MS-PBEl predicts that Yb3Ag2HgGe3 (Imm2) (remark: doubtful: it includes the strain energy of another functional's geometry) has a relative energy E_rel (reference: Amm2 ordering) of 0.973 meV per atom.